Computed values

Formula, Space group, Theory, Remark, Result
Al5CuPdSr, Imm2, r2SCAN, -, elastic modulus c44 52.5 GPa; elastic modulus c55 53.6 GPa; elastic modulus c66 67.7 GPa
Mg2ScZn, I4/mmm, r2SCAN, -, elastic modulus c11 98.2 GPa; elastic modulus c12 25.2 GPa; elastic modulus c13 44.3 GPa; elastic modulus c33 72.9 GPa; elastic modulus c44 55.8 GPa; elastic modulus c66 39.5 GPa
CoPt2, C2/m, r2SCAN, the magnetic order is undecided, largest local moment 2.21 μB; magnetization 0.73 T; abs((N_↑ − N_↓)/(N_↑ + N_↓)) at EF 37 %; energy of the lowest non-ferromagnetic order relative to the ferromagnetic state 2 meV per magnetic atom
La8SbAs3Te4, R-3m, r2SCAN+rVV10, -, ε′(633 nm) 7.9; Im(ε) at 633 nm 2.4